Simulation summary

Formula	Space group	Case	Functional	Result
niobium chromium nitride (NbCrN)	P4/nmm	-	vdW-DF-cx	average DOS within approximately ±0.4 eV of the Fermi level 0.389 states/eV per atom
Sn2Ir3Ti3Li3Si	Imm2	-	PBEsol	speed of sound (shear waves, polycrystal) 2.925 km/s; Debye temperature Θ_D from the average sound velocity 398.3 K
Ti6MoFe5 intermetallic	Immm	-	r2SCAN	Ti 3d partial density of states at the Fermi level per eV per Ti atom 0.32; Mo 4d partial density of states at the Fermi level per eV per Mo atom 0.51; Fe 3d partial density of states at the Fermi level per eV per Fe atom 0.59
ordered Hf0.5Zr0.5O2	Pc	La substitutional on Zr neighboring an Y substitutional on Hf, an ordered alloy	r2SCAN	binding energy E_b (La_Zr^0 + Y_Hf^0 -> (La_Zr–Y_Hf)^0, positive if bound) 0.27 eV; binding energy E_b (La_Zr^- + Y_Hf^- -> (La_Zr–Y_Hf)^2-, positive if bound) -0.11 eV
niobium silver germanide (NbAgGe2)	P4/nmm	-	r2SCAN+D3(BJ)-ATM	average DOS within approximately ±0.4 eV of the Fermi level 0.299 states/eV per atom
SrPd5Au7 intermetallic	Imm2	-	r2SCAN	computed electronic band gap 0.0 eV
strontium copper zirconium sulfide (Sr2Cu2ZrS5)	C2/m	-	r2SCAN+rVV10	κ_L along the highest-κ direction at 300 K (r2SCAN, BTE) 3.34 W/m-K
PdIn intermetallic	R-3m	-	PBEsol+DMFT	maximum long-time d-shell magnetic moment in the paramagnetic phase 0.020 Bohr magnetons; largest instantaneous d-electron local moment 0.660 Bohr magnetons; m*/m_band 1.013